DFT results

When Au4PbP10 in R3m is calculated with r²SCAN, the calculated E_g^dir is 1.10 eV and the calculated band gap with SOC is 0.21 eV. When cubic AlZnIrTi in F-43m (at 600 K) is calculated with r²SCAN, the lattice heat conductivity is 3.6 W/(m K), the lattice thermal conductivity κ_l in the absence of isotopic disorder is 3.6 W/(m K), the κ_ph with boundary scattering for 100 nm grains is 3.1 W/(m K), the phonon thermal diffusivity D_ph is 1.3 mm²/s, the heat capacity at constant volume (C_v) is 2.83 MJ/(m³ K) and the anharmonic phonon line width in % of frequency (heat-capacity-weighted average) is 3.5. We ran GGA-PBEsol on Zr substituting for Ti (next to 12 Co, 2 Ta and 2 Ti) in Ti2TaMoCo8 in Pmm2 (1 in 4) and found that its a-axis lattice constant is 4.664 angstrom, its b lattice parameter is 4.675 angstrom, its unit-cell edge length c is 6.613 angstrom, its average of the 16 shortest interatomic distances from the doping site is 2.816 angstrom and its relative variation of the volume per atom is 1.533 %. When the point defect Ge_Si (next to 2 Pd, 4 Pt and 2 Si) in orthorhombic PdPtSi2 in Pmc21 (12.5% Ge) is calculated with r²SCAN, the D(E) averaged from about 0.4 eV below to about 0.4 eV above E_F is 0.251 states/eV per atom.